We ran r2SCAN+rVV10 on Sn2Bi2Po5 in P-3m1 and found that its cohesive energy per atom is 2.85 eV/atom, its N(E_F) is 0.002 per eV per atom, its Sommerfeld constant without mass enhancement is 0.045 mJ/(mol K²), its volumetric mass density is 8.84 g/cm^3 and its formation enthalpy with spin-orbit coupling is -0.077 eV/atom.
When AgIn8Ga2 in Immm is calculated with r²SCAN, the cohesive energy per atom is 2.46 eV/atom, the N(E_F) is 0.42 per eV per atom, the Sommerfeld constant without mass enhancement is 10.8 mJ/(mol K²) and the volumetric mass density is 7.26 g/cm^3.
We ran r²SCAN on Ca₃Sr₂Ba₃ in Pmmn, no. 59 and found that its distance to the convex hull is 0.0 meV atom⁻¹, its cohesive energy per atom is 2.02 eV/atom, its N(E_F) is 0.37 per eV per atom, its Sommerfeld constant without mass enhancement is 6.96 mJ/(mol K²) and its volumetric mass density is 2.70 g/cm^3.
We ran r2SCAN+rVV10, quasi-harmonic to first order, at constant pressure, with the electrons' part, if any on Nb3Se2 in I4/mmm and found that its C_P (r²SCAN, T = 300 K) is 119.5 J/(mol K).
We ran r²SCAN on RuNiP in P4/nmm, no. 129 and found that its distance to the convex hull is 8 meV atom⁻¹, its cohesive energy per atom is 5.36 eV/atom, its N(E_F) is 0.41 per eV per atom, its Sommerfeld constant without mass enhancement is 2.91 mJ/(mol K²) and its volumetric mass density is 8.25 g/cm^3.
We ran r²SCAN on Cr₂TiP₃ in Pm, no. 6 and found that its distance to the convex hull is 37 meV atom⁻¹, its cohesive energy per atom is 4.42 eV/atom, its N(E_F) is 0.49 per eV per atom, its Sommerfeld constant without mass enhancement is 6.84 mJ/(mol K²) and its volumetric mass density is 4.53 g/cm^3.
When La2Rh3Ge in R-3m is calculated with r²SCAN, the distance to the convex hull is 16 meV atom⁻¹, the cohesive energy per atom is 5.55 eV/atom, the N(E_F) is 0.47 per eV per atom, the Sommerfeld constant without mass enhancement is 6.60 mJ/(mol K²) and the volumetric mass density is 9.61 g/cm^3.
We ran r2SCAN+rVV10 on ReLiBr₆ in C2/m, no. 12 and found that its distance to the convex hull is 39 meV atom⁻¹, its cohesive energy per atom is 2.98 eV/atom, its N(E_F) is 0.45 per eV per atom, its Sommerfeld constant without mass enhancement is 8.40 mJ/(mol K²), its volumetric mass density is 5.15 g/cm^3 and its formation enthalpy with spin-orbit coupling is -0.667 eV/atom.